compound; theory; electron barrier from ZnTe0.1875Se0.8125 into Mg0.4375Zn0.5625Se [eV]; hole barrier from ZnTe0.1875Se0.8125 into Mg0.4375Zn0.5625Se [eV]; theoretical band gap of ZnTe0.1875Se0.8125 [eV]; theoretical band gap of Mg0.4375Zn0.5625Se [eV]
ZnTe0.1875Se0.8125/Mg0.4375Zn0.5625Se, strained to GaAs (110); HSE06 + SOC; 0.099; 0.652; 2.020; 2.771